r2SCAN shifted to the HSE06 gap predicts that Zn4AsNBr2 in I-4 has a calculated offset of the absorption onset above the band gap of 0.04 eV, a photon energy hν at the 10 per micron onset of direct absorption of 3.64 eV, a 589 nm absorption coefficient due to k-conserving transitions of 0.00 per μm and an ideal solar cell efficiency for a 0.5 μm thick absorber with direct absorption only of 15.6 %. r2SCAN+rVV10 shifted to the HSE06 gap predicts that Tl2BaSn2S4 in C2/m has a calculated offset of the absorption onset above the band gap of 0.02 eV, a photon energy hν at the 10 per micron onset of direct absorption of 1.58 eV, a 589 nm absorption coefficient due to k-conserving transitions of 12 per μm and an ideal solar cell efficiency for a 0.5 μm thick absorber with direct absorption only of 26.9 %.